DFT results

LiVTe2 (P3m1) was studied in DFT-r2SCAN, where its cell volume V (Z = 2) equals 176.6 Å³ and its volume per atom equals 22.07 Å³.
LiPd$_{2}$Sn (Fm-3m) was studied in DFT-r2SCAN, where its volume of the conventional unit cell (16 atoms) equals 249.8 Å³.
Within DFT (LDA), Pb$_{5}$S$_{2}$Se$_{3}$ (R-3m) is found to have a unit cell volume (hexagonal axes) of 809.9 Å³ and a number of atoms in the cell of 30.
Within DFT-PBE, KNaGe$_{7}$ (P3m1) is found to have a volume of the conventional unit cell (9 atoms) of 202.3 Å³.
Within DFT (LDA), Ta2S3Se (P3m1) is found to have a unit-cell volume of 110.9 Å³ and a number of formula units Z of 1.
Within rSCAN, InB$_{4}$P$_{4}$Sb (I-4) is found to have a cell volume (20 atoms) of 299.7 Å³.
C8H6S2 (P21/c) was studied in rVV10, where its unit cell volume equals 365.4 Å³ and its number of atoms in the cell equals 32.
Li$_{2}$Ni$_{9}$Si$_{3}$O$_{16}$ (Cm) was studied in DFT-r2SCAN, where its unit cell volume equals 1079 Å³ and its number of atoms in the cell equals 120.
WMoNi6 (P-6m2) was studied in MACE-MPA-0 (machine-learned potential), where its unit cell volume equals 95.78 Å³ and its number of formula units Z equals 1.
LuBeAl$_{20}$B$_{41}$ (P-6) was studied in DFT-r2SCAN, where its unit cell volume equals 544.3 Å³ and its number of atoms in the cell equals 63.
MgLaNi$_{2}$As$_{2}$ (P-3m1) was studied in DFT (LDA), where its volume of the conventional unit cell equals 99.28 Å³, its number of formula units Z equals 1 and its volume per atom equals 16.55 Å³.
BaBiBS$_{4}$ (C2/m) was studied in r2SCAN+rVV10, where its volume of the conventional unit cell (Z = 4) equals 690.8 Å³.
Ca$_{2}$NiH$_{6}$ (Fm-3m) was studied in DFT-r2SCAN, where its unit cell volume (Z = 4) equals 343.1 Å³.
Within PET-OMat-S (machine-learned potential), Ca$_{5}$ZnO$_{6}$ (P-6m2) is found to have a unit cell volume (12 atoms) of 192.4 Å³ and a volume per atom of 16.03 Å³.
Within r2SCANh, gamma-TiAl is found to have a volume of the conventional unit cell (2 atoms) of 32.48 Å³ and a volume per atom of 16.24 Å³.
Within DFT-r2SCAN, Mn$_{3}$Fe$_{2}$WO$_{9}$ (P6$_{3}$cm) is found to have a cell volume V of 323.4 Å³ and a number of formula units Z of 2.
ScHfPtZn (P4mm) was studied in PET-OMAD-S (machine-learned potential), where its unit-cell volume equals 70.73 Å³, its number of atoms in the cell equals 4 and its volume per atom equals 17.68 Å³.
Na$_{2}$SrSbH (P4/mbm) was studied in DFT-HSE06, where its unit cell volume (Z = 2) equals 242.9 Å³ and its volume per atom equals 24.29 Å³.
Within DFT-HSE06, Pb$_{6}$Se$_{4}$S (C2) is found to have a volume of the unit cell (Z = 2) of 660.8 Å³.
Within r2SCAN+rVV10, BaCaZr$_{2}$O$_{6}$ (I4mm) is found to have a unit cell volume (20 atoms) of 289.2 Å³.
Within DFT-r2SCAN, Cu2AgP6 (P21/c) is found to have a conventional cell volume of 608.0 Å³, a number of atoms in the cell of 36 and a volume per atom of 16.89 Å³.
Within DFT-r2SCAN, VBO$_{4}$ (P2$_{1}$/c) is found to have a volume of the unit cell (24 atoms) of 319.7 Å³ and a volume per atom of 13.32 Å³.
TiO(SO4) (P4/n) was studied in r2SCAN+D4, where its unit-cell volume equals 155.7 Å³ and its number of atoms in the cell equals 14.
NaO (P63/mmc) was studied in DFT-r2SCAN, where its volume of the conventional unit cell equals 97.58 Å³ and its number of atoms in the cell equals 8.
BaPtZnGa$_{2}$ (I-4m2) was studied in DFT-r2SCAN, where its cell volume V (Z = 2) equals 218.6 Å³.
WGeSi (Fdd2) was studied in DFT-r2SCAN, where its cell volume V equals 341.4 Å³, its number of formula units Z equals 8 and its volume per atom equals 14.23 Å³.
Within DFT-PBEsol, NiAs-type NiS is found to have a unit cell volume of 50.97 Å³ and a number of atoms in the cell of 4.
Within r2SCAN+U, Sr2CoHfO6 (Fm-3m) is found to have a volume of the conventional unit cell (40 atoms) of 481.6 Å³ and a volume per atom of 12.04 Å³.
Within optB88-vdW, GaAl$_{3}$P$_{3}$Sb (Pmm2) is found to have a unit cell volume of 183.9 Å³, a number of atoms in the cell of 8 and a volume per atom of 22.99 Å³.
Within DFT-PBEsol, Pt$_{3}$SO$_{3}$ (R-3c) is found to have a unit cell volume (hexagonal axes) of 584.6 Å³ and a number of formula units Z of 6.
Within SevenNet-l3i5 (machine-learned potential), Ru3Pt2PdNi6 (Pmm2) is found to have a conventional cell volume (12 atoms) of 155.2 Å³ and a volume per atom of 12.93 Å³.
Pb6S5 (C2/m) was studied in rev-vdW-DF2, where its unit cell volume (Z = 2) equals 608.5 Å³.